Computed values

According to r2SCAN, with a core hole, orthorhombic potassium copper telluride (K4Cu2Te5) (space group Imm2, #44) (element: Te) has an average Te 3d5/2 binding energy (core-hole method) of 572.71 eV and a span of 3d5/2 XPS binding energies over all tellurium sites of 1.03 eV.